Calculated properties

Task: estimate the r²SCAN result for TaCo2Ru (P4/mmm).
Answer: ΔH_f -0.15 eV atom⁻¹

Q: What does PET-OMAD-S (machine-learned potential) give for ordered Ba0.75Sr0.25ZnIn (Pm)?
A: The ΔH_f is -0.35 eV atom⁻¹.

Q: What does r²SCAN give for PbGeTe2 (R3m)?
A: The ΔH_f is -0.23 eV atom⁻¹.

Q: What does MACE-MPA-0 (machine-learned potential) give for MgAlSc8Cd2Zn4 (P2/m)?
A: The ΔH_f is -0.31 eV atom⁻¹.

Task: estimate the r²SCAN result for Lu4CuIn3 (P4/mmm).
Answer: ΔH_f -0.46 eV atom⁻¹

Q: What does r²SCAN give for K3Mg2NpS6 (C2/m)?
A: The ΔH_f is -1.60 eV atom⁻¹.

Task: estimate the MS0 result for GaB2P2Sb (P3m1).
Answer: ΔH_f 0.00 eV atom⁻¹

Task: estimate the r²SCAN result for Fe2Ir3 (R-3m).
Answer: ΔH_f -0.08 eV atom⁻¹

Q: What does GGA-PBEsol give for Sc4Ga2CN (P-3m1)?
A: The ΔH_f is -0.94 eV atom⁻¹.

Q: What does r²SCAN+rVV10 give for C19H38O7 (P1)?
A: The ΔH_f is -0.39 eV atom⁻¹.

Task: estimate the r²SCAN result for CaAu2ZnAl2 (P-3m1).
Answer: ΔH_f -0.53 eV atom⁻¹

Q: What does r²SCAN give for Sc5Rh6In (Immm)?
A: The ΔH_f is -1.02 eV atom⁻¹.

Q: What does r²SCAN+D3(BJ)-ATM give for SrCaIn4O8 (F-43m)?
A: The ΔH_f is -2.25 eV atom⁻¹.

Task: estimate the r²SCAN result for Hf4Zn2Sn5 (P2/m).
Answer: ΔH_f -0.17 eV atom⁻¹

Task: estimate the SCAN result for CaCuRuGe2 (I-4m2) (remark: doubtful: it includes the strain energy of another functional's geometry).
Answer: ΔH_f -0.48 eV atom⁻¹

Q: What does r²SCAN give for Sc2MgHf2 (R-3m)?
A: The ΔH_f is 0.04 eV atom⁻¹.